Computed values

Compound	Symmetry	Method	Result
Ti2CO6	C222	PET-OMAD-S (machine-learned potential)	cell volume 270.8 Å³; number of formula units Z 2; volume per atom 15.05 Å³
SnGa2MgP4	I-4	r2SCAN	cell volume 359.5 Å³; number of formula units Z 2; volume per atom 22.47 Å³
KSbO3	R-3	r2SCAN	cell volume (hexagonal axes, 30 atoms) 462.0 Å³; volume per atom 15.40 Å³
BiSb2AsO6	P-1	r2SCAN	cell volume (Z = 2) 360.4 Å³
Dy2MgSi2	P4/mbm	r2SCAN	cell volume 215.5 Å³; number of formula units Z 2
rock-salt ZrN	-	rSCAN	cell volume 96.16 Å³; number of atoms in the cell 8; volume per atom 12.02 Å³
MoGa2O6	P63/mcm	r2SCAN	cell volume (18 atoms) 181.3 Å³
BaAu2Ga	Pmmn	r2SCAN	cell volume 205.5 Å³; number of formula units Z 2
PtSi	F-43m	PET-OMAD-S (machine-learned potential)	cell volume (Z = 4) 154.7 Å³; volume per atom 19.34 Å³
Fe2MgAs2	Pmma	r2SCAN	cell volume (10 atoms) 188.9 Å³; volume per atom 18.89 Å³
TiPt8	I4/mmm	PBEsol	cell volume (18 atoms) 267.9 Å³
LiBO2	I-42d	r2SCAN	cell volume (Z = 4) 114.1 Å³